Ni2NbAl (Fm-3m) by DFT (r2SCAN) => permittivity at 633 nm (ε1) 9.5, permittivity at 633 nm (ε2) 16
BaAg2In10 (Fmmm) by DFT (r2SCAN) => permittivity at 633 nm (ε1) -27, permittivity at 633 nm (ε2) 26
Sc3AuN (R-3c) by DFT (r2SCAN) => permittivity at 633 nm (ε1) 5.6, permittivity at 633 nm (ε2) 10
Y3Mg3RhZn2 (P-62m) by DFT (r2SCAN) => permittivity at 633 nm (ε1) -8.5, permittivity at 633 nm (ε2) 15
MgCuGa (P-62m) by DFT (r2SCAN) => permittivity at 633 nm (ε1) -7.7, permittivity at 633 nm (ε2) 19
CuMgZn2S4 (I-42m) by DFT (r2SCAN) => permittivity at 633 nm (ε1) 3.2, permittivity at 633 nm (ε2) 0.79
CaLa2Ir9 (R-3m) by DFT (r2SCAN) => permittivity at 633 nm (ε1) -5.9, permittivity at 633 nm (ε2) 32
Ag2Sb3S6 (C2/m) by DFT (r2SCAN) => permittivity at 633 nm (ε1) 16, permittivity at 633 nm (ε2) 7.8
Au2NiAl (P4mm) by DFT (r2SCAN) => permittivity at 633 nm (ε1) -11, permittivity at 633 nm (ε2) 13
Mg2AuAl (P63/mmc) by DFT (r2SCAN) => permittivity at 633 nm (ε1) 8.5, permittivity at 633 nm (ε2) 34
Ba2Y2Bi2S (I4/mmm) by r2SCAN+rVV10 => permittivity at 633 nm (ε1) 7.5, permittivity at 633 nm (ε2) 9.5
Sr2BiF8 (Immm) by DFT (r2SCAN) => permittivity at 633 nm (ε1) 1.7, permittivity at 633 nm (ε2) 1.1
CePdAs (P63/mmc) by DFT (r2SCAN) => permittivity at 633 nm (ε1) 7.3, permittivity at 633 nm (ε2) 23
SrRuPdAs2 (I-4m2) by DFT (r2SCAN) => permittivity at 633 nm (ε1) 0.73, permittivity at 633 nm (ε2) 13
Zr6CoPd2 (P-62m) by DFT (r2SCAN) => permittivity at 633 nm (ε1) -5.9, permittivity at 633 nm (ε2) 24
MgPd7Sb2 (I4/mmm) by DFT (r2SCAN) => permittivity at 633 nm (ε1) -8.6, permittivity at 633 nm (ε2) 20
Au7GeBi2 (P-4m2) by DFT (r2SCAN) => permittivity at 633 nm (ε1) -16, permittivity at 633 nm (ε2) 21
Y4Ga5Ge2 (P2/m) by DFT (r2SCAN) => permittivity at 633 nm (ε1) 1.2, permittivity at 633 nm (ε2) 17
Ca3Pt2In (Immm) by DFT (r2SCAN) => permittivity at 633 nm (ε1) -2.1, permittivity at 633 nm (ε2) 9.8
LaSc2In3 (P4/mmm) by DFT (r2SCAN) => permittivity at 633 nm (ε1) -2.1, permittivity at 633 nm (ε2) 20
Ti4Nb3In (P4/mmm) by DFT (r2SCAN) => permittivity at 633 nm (ε1) -6.2, permittivity at 633 nm (ε2) 21
MgCu4Sb2 (P42/mnm) by DFT (r2SCAN) => permittivity at 633 nm (ε1) 1.7, permittivity at 633 nm (ε2) 27
Ru2Sn3 (P-4c2) by DFT (r2SCAN) => permittivity at 633 nm (ε1) 15, permittivity at 633 nm (ε2) 20
Ag3Te (I4/mmm) by DFT (r2SCAN) => permittivity at 633 nm (ε1) 5.9, permittivity at 633 nm (ε2) 18